Simulation summary

| crystal | space group | functional | result |
|---|---|---|---|
| sulvanite-type Cu3NbS4 | - | AM05 | cell volume (8 atoms) 161.7 Å³; volume per atom 20.21 Å³ |
| GaBNP | Pmm2, no. 25 | rev-vdW-DF2 | cell volume 131.7 Å³; number of formula units Z 2 |
| α-Fe2O3 | R-3c | r2SCANh | cell volume (hexagonal axes, 30 atoms) 299.1 Å³ |
| β-Hf | - | r2SCAN | cell volume (2 atoms) 44.36 Å³; volume per atom 22.18 Å³ |